1. Y3CoGe2 (Pnma): r²SCAN total magnetic moment per atom 0.01 Bohr magnetons per atom
2. GdGa3O6 (R3), +2.4% uniaxial strain along [0001]: PBEsol+SOC total magnetic moment per atom 0.70 Bohr magnetons per atom
3. MnFePdNi (Pmmm): LDA total magnetic moment per atom 0.00 Bohr magnetons per atom
4. MgMnRu2 (R-3m): r²SCAN total magnetic moment per atom 0.00 Bohr magnetons per atom
5. CaFeAl4 (Pmma): r²SCAN total magnetic moment per atom 0.00 Bohr magnetons per atom
6. NaTl2MoF6 (Fm-3m): r²SCAN+U total magnetic moment per atom 0.30 Bohr magnetons per atom
7. Y5Co5Ga (Cmcm): r²SCAN total magnetic moment per atom 0.00 Bohr magnetons per atom
8. Sc2PCl2 (P-3m1): r²SCAN+rVV10 total magnetic moment per atom 0.00 Bohr magnetons per atom
9. Cs3KZn2F9 (P-3m1): r²SCAN total magnetic moment per atom 0.07 Bohr magnetons per atom
10. Cs5B2C4 (C2221): r²SCAN+rVV10 total magnetic moment per atom 0.00 Bohr magnetons per atom
11. Ru3Sn2S2 (R-3m): r²SCAN total magnetic moment per atom 0.00 Bohr magnetons per atom
12. K6Yb3P5S20 (C2/c): r²SCAN+D4 total magnetic moment per atom 0.09 Bohr magnetons per atom
13. MnPbSeTe (P4mm): TM (remark: not the ground state) total magnetic moment per atom 1.25 Bohr magnetons per atom
14. SrAuP (P63/mmc): HSE06 total magnetic moment per atom 0.00 Bohr magnetons per atom
15. BaFe2S3 (Pm): r²SCAN total magnetic moment per atom 0.00 Bohr magnetons per atom
16. Mn2BrCl4 (Fdd2): r²SCAN+U+rVV10 total magnetic moment per atom 0.00 Bohr magnetons per atom